MoCo2 (space group Immm), +3% biaxial strain in the (001) plane
functional: BLYP
net moment: 0.44 μB/atom

SrCaPd2Zn (space group Imm2)
functional: r2SCAN
energy of formation: -0.65 eV/atom

Ta3W3Mo2 (space group Amm2, No. 38), Nb replacing Ta (next to 2 Mo, 2 Ta and 4 W), 1 out of 12
functional: HSE06
substitution energy: 0.04 eV

In2Rh2O7 (space group Fd-3m, No. 227)
functional: HSE06
calculated band gap: 0.97 eV

SrNi2F8 (space group C2)
functional: r2SCAN+U
electron density of states mass: 5.1 m_e
effective density of conduction states at 300 K: 2.9e+20 per cm³
distance to the next conduction band of its spin: 0.27 eV
distance to the conduction bottom of the other spin: 1.51 eV
hole mass: 3.4 m_e
hole density of states mass: 2.5 m_e

Mo2CSi (space group P63/mmc, No. 194), constrained to the Ti2CSi lattice
functional: r2SCAN
remark: without LO-TO splitting
top optical phonon: 578 cm-1

Ti7NbN8 (space group Fm-3m, No. 225), at T = 300 K
functional: r2SCAN
median free path (heat carriers): 180 nm
median speed (heat carriers): 4.9 km/s
median lifetime (heat carriers): 40 ps

Hf5Si3/3C-SiC(110) interface
functional: r2SCAN
interface energy: 2.09 J/m²

β-SiB3
functional: r2SCAN with spin–orbit coupling
undoped conductivity over relaxation time (a, 900 K): 0.00078 ×10¹⁸ per Ω m s
undoped conductivity over relaxation time (b, 900 K): 0.00063 ×10¹⁸ per Ω m s
undoped conductivity over relaxation time (c, 900 K): 0.00065 ×10¹⁸ per Ω m s

CaZn3In (space group Cmme)
functional: r2SCAN
wavelength (dip in reflectance): 440 nm
reflectance (dip in reflectance): 49 %

WMn4Al (space group F-43m, No. 216)
functional: r2SCAN
calculated band gap: 0.00 eV

Pb5CuBr12 (space group C2/m)
functional: r2SCAN+U+rVV10
mean spins with what they induce (Cu): 1 μB

SrRh2GaSi (space group P4/nmm, No. 129)
functional: r2SCAN
shear modulus: 49.3 GPa
Young's modulus: 130 GPa
Poisson ratio: 0.32
density: 7.20 g/cm³
hydrostatic bulk modulus: 124 GPa
universal anisotropy index: 0.20

CuV2O6 (space group C2/c, No. 15), at T = 300 K
functional: r2SCAN
frequency below which heat is carried in 100 nm grains (50%): 113 cm-1
frequency below which heat is carried in 100 nm grains (90%): 683 cm-1

TiGeO4 (space group Pmc21, No. 26)
functional: PBEsol
shear modulus (Hill average): 26.30 GPa
Young's modulus (Hill average): 56.14 GPa
Poisson's ratio (Hill average): 0.067
longitudinal speed of sound in a polycrystal: 3.841 km/s
transverse speed of sound in a polycrystal: 2.616 km/s

Ca2AgZn (space group P21/m)
functional: r2SCAN
mean Bader basin volume (Ca): 16.7 Å³
mean Bader basin volume (Ag): 38.6 Å³
mean Bader basin volume (Zn): 34.3 Å³

InGa2Ge3 (space group Ama2, No. 40)
functional: r2SCAN
volume: 22.7 Å³/atom

Cu2ZnSnS4 (space group Pmn21), Mg on Cu's site, in the growth that favours it most
functional: r2SCAN with HSE06 band edges
remark: further charges may be stable
formation energy with Fermi level at valence band top (charge +1): -0.08 eV

SiSnGe2O8 (space group Imm2, No. 44)
functional: PBEsol
transverse speed of sound in a polycrystal: 4.529 km/s
elastic Debye temperature: 703.7 K

Na2FeSnS4 (space group I-4, No. 82)
functional: r2SCAN+rVV10
energy of formation: -0.86 eV/atom

CsMg4AsP2 (space group P4/mmm, No. 123)
functional: r2SCAN+rVV10 shifted to the HSE06 gap
refractive index at 589 nm (across c): 2.80
refractive index at 589 nm (along c): 2.74

L12 NbRh3, +3% (110) biaxial strain
functional: PBEsol
density of states within about 0.2 eV of the Fermi level: 0.611 states/eV per atom
mean Fermi velocity: 4.913 10⁵ m/s
energy relative to the unstrained cell: 43.91 meV/atom
mean in-plane stress, positive in tension: 15.64 GPa

Ca3In2O6 (space group I4/mmm, No. 139)
functional: r2SCAN
lowest optical phonon at the zone centre (negative if imaginary): -152.9 cm⁻¹
mean electronic relative permittivity: 3.877
long-wavelength refractive index (mean over directions): 1.969

schafarzikite-type ZnSb2O4
functional: r2SCAN
rms displacement along one axis at 0 K (Zn): 0.044 Å
rms displacement along one axis at 0 K (Sb): 0.038 Å
rms displacement along one axis at 0 K (O): 0.062 Å